Simulation summary

MgTlAlSeTe3 (P1, No. 1) by r2SCAN -> volume of the conventional unit cell (7 atoms) 230.3 Å³, volume per atom 32.90 Å³